{"formula": "CuBO2", "sg": "I-42d", "xc": "LDA", "cell volume [Å³]": 123.7, "number of formula units Z": 4}
{"formula": "orthorhombic ordered ZnS0.5Se0.5", "sg": "Ima2", "xc": "PET-MAD-S 1.6 (machine-learned potential)", "cell volume [Å³]": 676.1, "number of atoms in the cell": 32, "volume per atom [Å³]": 21.13}
{"formula": "hexagonal CaLa2Ni6", "sg": "P6/mmm", "xc": "r²SCAN", "cell volume (Z = 1) [Å³]": 167.8, "volume per atom [Å³]": 18.65}
{"formula": "MgZn2PBr3", "sg": "Pm", "xc": "HSE06", "cell volume (7 atoms) [Å³]": 195.9}
{"formula": "BeO", "sg": "P42/mnm", "xc": "PBE", "cell volume (Z = 4) [Å³]": 58.21}
{"formula": "hexagonal SnSSe", "sg": "P-6m2", "xc": "LDA", "cell volume (Z = 2) [Å³]": 130.8}
{"formula": "monoclinic Fe3NiP4", "sg": "Pm", "xc": "r²SCAN", "cell volume (8 atoms) [Å³]": 92.40}
{"formula": "orthorhombic InSbSe3", "sg": "Cmc2_1", "xc": "r2SCAN+D3(BJ)-ATM", "cell volume [Å³]": 537.9, "number of atoms in the cell": 20, "volume per atom [Å³]": 26.89}
{"formula": "tetragonal scandium monogermanide", "sg": "I4_1/amd", "xc": "PBEsol", "cell volume [Å³]": 297.0, "number of atoms in the cell": 16, "volume per atom [Å³]": 18.56}
{"formula": "open-framework silicon (Si24)", "sg": "Cmcm", "xc": "PET-MAD-S 1.6 (machine-learned potential)", "cell volume [Å³]": 523.3, "number of atoms in the cell": 24}
{"formula": "trigonal Cd2PCl", "sg": "P3m1", "xc": "PBE", "cell volume [Å³]": 116.7, "number of atoms in the cell": 4}
{"formula": "Cu2CdSiSe4", "sg": "Pmn21", "xc": "r2SCAN+rVV10", "cell volume (16 atoms) [Å³]": 353.6}
{"formula": "Li5Lu3HfPt12Be51", "sg": "Pmm2", "xc": "r²SCAN", "cell volume (Z = 1) [Å³]": 722.2}
{"formula": "orthorhombic WTiSiGe3", "sg": "Amm2", "xc": "PET-OMat-S (machine-learned potential)", "cell volume (Z = 2) [Å³]": 183.6}
{"formula": "ReRu3Si4", "sg": "Im-3m", "xc": "r²SCAN", "cell volume (16 atoms) [Å³]": 200.0}
{"formula": "ZrAu3", "sg": "P63/mmc", "xc": "r2SCAN+SOC", "cell volume (8 atoms) [Å³]": 146.7, "volume per atom [Å³]": 18.34}
{"formula": "BeAu2SiTe4", "sg": "I-42m", "xc": "MACE-MPA-0 (machine-learned potential)", "cell volume (16 atoms) [Å³]": 454.4, "volume per atom [Å³]": 28.40}
{"formula": "LiGaSi", "sg": "F-43m", "xc": "PBEsol+D3", "cell volume (12 atoms) [Å³]": 198.4}
{"formula": "rhombohedral RbBaCl3", "sg": "R-3", "xc": "PBEsol", "cell volume (hexagonal axes, 30 atoms) [Å³]": 1147}
{"formula": "trigonal Ta4WC2N3", "sg": "P3m1", "xc": "HSE06", "cell volume [Å³]": 107.5, "number of atoms in the cell": 10}
{"formula": "hexagonal Na2MgSi", "sg": "P6_3/mmc", "xc": "r²SCAN", "cell volume [Å³]": 188.2, "number of formula units Z": 2, "volume per atom [Å³]": 23.52}
{"formula": "rhombohedral PbHg3SeTe3", "sg": "R3m", "xc": "LDA", "cell volume (hexagonal axes, Z = 3) [Å³]": 831.5}
{"formula": "orthorhombic Hf3VO8", "sg": "Amm2", "xc": "LDA", "cell volume (24 atoms) [Å³]": 242.9}
{"formula": "HfNb2Si3", "sg": "Cmmm", "xc": "PBEsol", "cell volume [Å³]": 191.1, "number of formula units Z": 2}